When V_{S} in CuHg2AlS4 (space group I-4) (under the most favorable growth conditions for the defect) is calculated with r²SCAN with HSE06 band edges (remark: further charges may be stable), the ΔHf (EF = E_VBM + Eg/2) is 1.55 eV.
We ran WC on C15 HfNi2 (space group Fd-3m) and found that its N(E) within ~0.2 eV of EF is 0.650 states/eV per atom.
When C7H7NO2S4 (space group P2_1/c) is calculated with rMS-RPBEl (remark: doubtful), the hole conductivity effective mass (directional harmonic mean) is 4.945 m_0.
When Ba2AlTe4 (space group P2_1/m) is calculated with HSE06 with spin–orbit coupling, the Seebeck coefficient S of the undoped material in its most conductive direction at 300 K is 19 μV K⁻¹, the Seebeck coefficient S of the undoped material in its most conductive direction at 600 K is 1 μV K⁻¹, the Seebeck coefficient S of the undoped material in its most conductive direction at 900 K is 1 μV K⁻¹, the thermopower S at 300 K (undoped, direction of second-highest electrical conductivity) is 27 μV K⁻¹, the thermopower S at 600 K (undoped, direction of second-highest electrical conductivity) is 10 μV K⁻¹ and the thermopower S at 900 K (undoped, direction of second-highest electrical conductivity) is 32 μV K⁻¹.
When MgAgZn2 (space group Cmmm) is calculated with MACE-MPA-0 (machine-learned potential), the average volume per atom is 17 Å³ per atom.
When Ni2Ir (space group Immm) is calculated with DFT-r2SCAN, the Drude plasma frequency is 5.46 eV, the rms band velocity at the Fermi level is 3.97 ×10⁵ m/s, the bulk resistivity × electron mean free path is 7.90 ×10⁻¹⁶ Ω m², the minimum plasma energy ħω_p is 4.57 eV, the maximum plasma frequency is 6.73 eV and the ρ0λ along the best axis is 5.14 ×10⁻¹⁶ Ω m².
When Y2ScAgN (space group P4/mmm) is calculated with DFT-r2SCAN, the G-modulus is 61.3 GPa, the Young's modulus of elasticity is 151 GPa, the ν is 0.23, the density is 5.61 g/cm^3, the incompressibility K is 93.8 GPa and the universal anisotropy factor AU is 0.08.
We ran DFT-r2SCAN on Rb10Au4O3 (space group I4/mmm) and found that its ΔE_hull is 19 meV per atom, its cohesive energy per atom is 2.45 eV/atom, its density is 4.74 g/cm^3 and its E_form (SOC) is -0.670 eV/atom.
When HfNiGa2 (space group I4mm) is calculated with DFT-r2SCAN, the imaginary part of the dielectric constant due to interband transitions at 0.5 eV is 59, the imaginary part of the dielectric constant due to interband transitions at 0.75 eV is 37, the imaginary part of the dielectric constant due to interband transitions at 1 eV is 36, the imaginary part of the dielectric constant due to interband transitions at 1.25 eV is 29, the imaginary part of the dielectric constant due to interband transitions at 1.5 eV is 25 and the imaginary part of the dielectric constant due to interband transitions at 2 eV is 23.
When Pb4Sn2S3Se3 (space group Cm) is calculated with r²SCANh+SOC, the calculated minimum direct energy gap is 0.509 eV.
We ran DFT-HSE06 on HoCuPb (space group P6_3mc) and found that its intrinsic thermopower at 300 K with a scattering rate proportional to the density of states is 7 μV K⁻¹, its intrinsic thermopower at 600 K with a scattering rate proportional to the density of states is 18 μV K⁻¹ and its intrinsic thermopower at 900 K with a scattering rate proportional to the density of states is 25 μV K⁻¹.
We ran DFT-r2SCAN on Sr5Ga6O14 (space group P2_1/c) and found that its mean phonon frequency ⟨ω⟩ for Sr atoms is 135 1/cm, its mean phonon frequency ⟨ω⟩ for Ga atoms is 252 1/cm and its mean phonon frequency ⟨ω⟩ for O atoms is 428 1/cm.
We ran r²SCAN+U on NH5VSe2O7 (space group P21/m) and found that its bulk elastic modulus is 39 GPa.
We ran DFT-r2SCAN on La4Mg (space group I4/m) and found that its energy width ΔE of the hyperbolic window is 0.00 eV and its mean imaginary dielectric constant ε₂ due to interband transitions at wavelengths of 800 to 2500 nm is 62.
We ran r²SCAN shifted to the HSE06 gap on Na3Li2PuO6 (space group C2/m) and found that its absorption threshold for vertical transitions at α = 1 μm⁻¹ is 3.46 eV, its calculated excess of the optical onset over the energy gap is 0.13 eV, its absorption threshold for vertical transitions at α = 10 μm⁻¹ is 3.56 eV, its direct contribution to the absorption coefficient at 589 nm is 0.00 per μm and its ideal solar cell efficiency η (thickness L = 0.5 μm, direct absorption) is 1.4 %.
We ran DFT-r2SCAN on AcRuTlH6 (space group P3m1) and found that its zz component of the Tl electric-field-gradient tensor in its principal axis system is 4.85 ×10²¹ V/m² and its EFG asymmetry parameter η at the Tl site is 0.00.